DFT results

With r2SCAN, we obtain for Co13Ir2 (P-1) a cell volume V (Z = 1) of 172.1 Å³. Calculations on Ca$_{28}$Ga$_{11}$ (Imm2) with r2SCAN yield a cell volume of 2391 Å³ and a number of atoms in the cell of 78. Calculations on GeNbY (P4/nmm) with r2SCAN yield a unit-cell volume (6 atoms) of 127.3 Å³. With r2SCAN, we obtain for MoNb$_{4}$ (I4/m) a cell volume V (Z = 2) of 174.8 Å³ and a volume per atom of 17.48 Å³. Calculations on BaCu2AsF (R-3m) with r2SCAN yield a volume of the conventional unit cell (hexagonal axes, 30 atoms) of 554.7 Å³. With r2SCAN, we obtain for Al$_{3}$C$_{3}$Sc$_{4}$Ta$_{2}$ (C2/c) a unit cell volume (Z = 4) of 779.0 Å³. With rVV10, we obtain for ZrAg (Pm-3m) a unit cell volume of 41.32 Å³ and a number of atoms in the cell of 2. Calculations on RbLaS₂ (P3̄m1, trigonal) with PBEsol yield a cell volume V (Z = 1) of 120.5 Å³ and a volume per atom of 30.12 Å³. Calculations on AlBiClS$_{4}$Sb (Cm) with HSE06+D3(BJ) yield a cell volume V (16 atoms) of 332.2 Å³. With HSE06+D3(BJ), we obtain for BrFI$_{2}$ (C2/m) a cell volume V (16 atoms) of 521.9 Å³. With PBEsol, we obtain for BGaSb$_{2}$ (R3m) a cell volume (hexagonal axes, 12 atoms) of 276.0 Å³ and a volume per atom of 23.00 Å³. With PBEsol, we obtain for FePd$_{3}$Pt$_{4}$ (I4/mmm) a unit cell volume (16 atoms) of 231.5 Å³ and a volume per atom of 14.47 Å³. Calculations on Au$_{6}$Co$_{2}$Ni (Fmmm) with r2SCAN yield a volume of the conventional unit cell (Z = 4) of 561.9 Å³. With LDA, we obtain for WC-type CTa a cell volume (Z = 1) of 22.20 Å³ and a volume per atom of 11.10 Å³. With PBEsol, we obtain for α-quartz SiO2 (P3121) a unit cell volume of 116.1 Å³ and a number of formula units Z of 3. Calculations on AlBiGaP (Pmm2) with r2SCAN yield a conventional cell volume of 102.7 Å³ and a number of atoms in the cell of 4. With r2SCAN+rVV10, we obtain for H$_{2}$LiO$_{4}$P (Pna2$_{1}$) a unit-cell volume of 313.3 Å³ and a number of atoms in the cell of 32. Calculations on CrMnSe$_{3}$Tl (Cmcm) with r2SCAN yield a volume of the unit cell of 564.7 Å³ and a number of atoms in the cell of 24. Calculations on AlGa$_{2}$InP$_{4}$ (Pmm2) with r2SCAN yield a volume of the unit cell (8 atoms) of 172.9 Å³. Calculations on Ti15In6BiAs2 (Fmmm) with r2SCAN yield a cell volume (Z = 4) of 1708 Å³. With r2SCAN, we obtain for Cr$_{2}$TiV$_{6}$ (C2/m) a volume of the unit cell of 239.8 Å³ and a number of formula units Z of 2. With r2SCAN, we obtain for MgPdSn (F$\bar{4}$3m) a unit cell volume (Z = 4) of 250.0 Å³ and a volume per atom of 20.83 Å³. With PET-OMat-S (machine-learned potential), we obtain for AgIn$_{4}$ (C2/m) a conventional cell volume (10 atoms) of 252.2 Å³ and a volume per atom of 25.22 Å³. With r2SCAN, we obtain for BaSiSr (Pnma) a volume of the unit cell (12 atoms) of 433.9 Å³.